First-principles data

## 400 nm Ga21In15N36 layer (doping level 1E17/cm³) containing Sr impurities
VASP (PBE+U) results
E_t − E_v: 0.7318 eV
Voc: 1.37 V

## NaLi4InO4 (space group P2/m, #10)
r²SCAN+rVV10 results
net magnetic moment μ: 0.0 Bohr magnetons per atom